Calculated properties

- NbCoAl (space group #189): DFT-r2SCAN Curie point 291 K, mean-field ordering temperature 398 K, Curie–Weiss θ 307 K, spin-wave bandwidth 475 meV
- Fe2TiSn (space group #123): DFT-r2SCAN Curie point 871 K, spin-wave bandwidth 534 meV
- FeP4O11 (iron(II) ultraphosphate) (space group #2): r2SCAN+U Curie point 0.67 K, mean-field ordering temperature 1.9 K, Curie–Weiss θ -2.0 K, spin-wave bandwidth 0.26 meV
- Rb2NaHgF6 (space group #139): DFT-r2SCAN Curie point 6.2 K, mean-field ordering temperature 10 K, Curie–Weiss θ 10 K, spin-wave bandwidth 17 meV, spin wave stiffness D 22 meV Å², A_ex 0.05 pJ/m
- Mn3F8 (space group Cc): r2SCAN+U+rVV10 Curie point 22 K, mean-field ordering temperature 42 K, Curie–Weiss θ 41 K, spin-wave bandwidth 8.2 meV, spin wave stiffness D 5.2 meV Å², A_ex 0.19 pJ/m
- La2Co3Sn (space group #166): DFT-r2SCAN Curie point 460 K, mean-field ordering temperature 912 K, Curie–Weiss θ 912 K, spin-wave bandwidth 591 meV
- V2WAl (space group #40): DFT-r2SCAN Curie point 88 K, mean-field ordering temperature 105 K, Curie–Weiss θ 98 K
- CaPt2O6 (space group #162): DFT-r2SCAN Curie point 244 K, mean-field ordering temperature 387 K, Curie–Weiss θ 387 K, spin-wave bandwidth 390 meV
- Cs2CrS3 (space group #64): r2SCAN+rVV10 Curie point 10 K, mean-field ordering temperature 20 K, Curie–Weiss θ 20 K, spin-wave bandwidth 10 meV, spin wave stiffness D 17 meV Å², A_ex 0.07 pJ/m
- KFe3Cl8 (space group #12): DFT-r2SCAN Curie point 118 K, mean-field ordering temperature 233 K, Curie–Weiss θ -198 K, spin-wave bandwidth 42 meV
- Cr3O8 (space group Pnnm): r2SCAN+U Curie point 36 K, mean-field ordering temperature 46 K, Curie–Weiss θ 46 K, spin-wave bandwidth 23 meV, spin wave stiffness D 68 meV Å², A_ex 0.36 pJ/m
- Mn2HfSe4 (space group #91): DFT-r2SCAN Curie point 138 K, spin-wave bandwidth 26 meV
- CaYSb (space group #139): DFT-r2SCAN Curie point 125 K, mean-field ordering temperature 169 K, Curie–Weiss θ 169 K, spin-wave bandwidth 223 meV
- Ag3RuO3F3 (space group #146): DFT-r2SCAN Curie point 106 K, mean-field ordering temperature 134 K, Curie–Weiss θ 134 K, spin-wave bandwidth 47 meV
- InCrVF6 (space group #149): r2SCAN+U Curie point 16 K, mean-field ordering temperature 34 K, Curie–Weiss θ 34 K, spin-wave bandwidth 12 meV, spin wave stiffness D 6.2 meV Å², A_ex 0.10 pJ/m
- Sr3LaMnCrO8 (space group #38): DFT-r2SCAN Curie point 171 K, mean-field ordering temperature 416 K, Curie–Weiss θ -440 K
- SrVF6 (space group P-1): r2SCAN+U Curie point 1.2 K, mean-field ordering temperature 1.8 K, Curie–Weiss θ 1.8 K, spin-wave bandwidth 1.8 meV, spin wave stiffness D 3.0 meV Å², A_ex 0.01 pJ/m
- Sc3VO6 (space group R-3): r2SCAN+U Curie point 1.3 K, mean-field ordering temperature 2.0 K, Curie–Weiss θ 1.9 K
- Fr3CoF7 (space group #55): r2SCAN+U Curie point 0.090 K, mean-field ordering temperature 0.29 K, Curie–Weiss θ 0.28 K
- V5CrMn4 (space group #123): DFT-r2SCAN (remark: may be wrong, to judge by measurements) Curie point 2540 K, mean-field ordering temperature 3630 K, Curie–Weiss θ -7610 K, spin-wave bandwidth 959 meV
- LiNi2O4 (space group #74): r2SCAN+U Curie point 33 K, mean-field ordering temperature 42 K, Curie–Weiss θ 42 K, spin-wave bandwidth 42 meV, spin wave stiffness D 86 meV Å², A_ex 0.53 pJ/m
- Ca2LaCu2GaO7 (space group #1): DFT-r2SCAN Curie point 248 K, mean-field ordering temperature 423 K, Curie–Weiss θ -293 K
- CaGd4ON4 (space group #87): DFT-r2SCAN Curie point 30 K, mean-field ordering temperature 40 K, Curie–Weiss θ 40 K, spin-wave bandwidth 4.7 meV, spin wave stiffness D 5.9 meV Å², A_ex 0.44 pJ/m
- TiNi4Rh (space group P6/mmm): DFT-r2SCAN Curie point 167 K, mean-field ordering temperature 232 K, Curie–Weiss θ 232 K, spin-wave bandwidth 653 meV
- Sc4Bi3 (space group #220): DFT-r2SCAN Curie point 599 K, mean-field ordering temperature 794 K, Curie–Weiss θ 794 K, spin-wave bandwidth 886 meV
- NaCr(CO3)(PO4) (space group #4): r2SCAN+U Curie point 17 K, mean-field ordering temperature 32 K, Curie–Weiss θ 32 K, spin-wave bandwidth 15 meV, spin wave stiffness D 21 meV Å², A_ex 0.12 pJ/m
- CrSnF4 (space group #109): r2SCAN+U Curie point 33 K, mean-field ordering temperature 52 K, Curie–Weiss θ 52 K, spin-wave bandwidth 13 meV, spin wave stiffness D 17 meV Å², A_ex 0.29 pJ/m
- Sr2Fe2O5 (space group Pbcm): DFT-r2SCAN Curie point 665 K, mean-field ordering temperature 1020 K, Curie–Weiss θ -1020 K, spin-wave bandwidth 128 meV